Simulation summary

DFT-PBEsol gives TaZrC2 [P4/mmm, No. 123] a basal-plane ρλ of 10.10 10⁻¹⁶ Ω m² and a ρλ along the c-axis of 9.268 10⁻¹⁶ Ω m².

anisotropic Eliashberg theory in PBEsol gives Li2InPb2 [I4/mmm, No. 139] a Tc obtained by solving the anisotropic Eliashberg equations of 2.8 K.